Calculated properties

PBE+D3(BJ) run on monoclinic Bi2InSbTe3Se3 (Cm, no. 8) finished: conventional cell volume (20 atoms) = 596.7 Å³, volume per atom = 29.83 Å³